Calculated properties

FeV2O6 (C2/m) / r2SCAN+U / volume of the unit cell (18 atoms): 203.9 Å³
WOs2B (Pnma) / DFT-PBE / volume of the conventional unit cell: 202.1 Å³ / number of atoms in the cell: 16